Within r2SCAN meta-GGA, In5Au4La (C2/m) is found to have a principal component of the electric field gradient at the lanthanum site of 3.30 ×10²¹ V/m², a La-site field-gradient asymmetry parameter of 0.27, an unsigned quadrupole coupling constant (QCC) of La of 16.4 MHz and a highest ν_NQR(La) of 3.50 MHz.

Within r2SCAN meta-GGA, TiTl2Cl2F4 (C2/m) is found to have a principal component of the electric field gradient at the chlorine site of 7.73 ×10²¹ V/m², a Cl-site field-gradient asymmetry parameter of 0.18, an unsigned quadrupole coupling constant (QCC) of Cl of 15.3 MHz, a highest ν_NQR(Cl) of 7.68 MHz, a principal component of the electric field gradient at the fluorine site of 4.15 ×10²¹ V/m² and a F-site field-gradient asymmetry parameter of 0.83.

SrN2H6Br2 (C2/m) was studied in r2SCAN+rVV10, where its principal component of the electric field gradient at the strontium site equals -7.90 ×10²¹ V/m², its Sr-site field-gradient asymmetry parameter equals 0.32, its unsigned quadrupole coupling constant (QCC) of Sr equals 58.3 MHz, its highest ν_NQR(Sr) equals 9.63 MHz, its principal component of the electric field gradient at the nitrogen site equals -7.16 ×10²¹ V/m² and its N-site field-gradient asymmetry parameter equals 0.03.

Within r2SCAN meta-GGA, Al6Ag6Y (Immm) is found to have a principal component of the electric field gradient at the yttrium site of -2.55 ×10²¹ V/m² and an Y-site field-gradient asymmetry parameter of 0.63.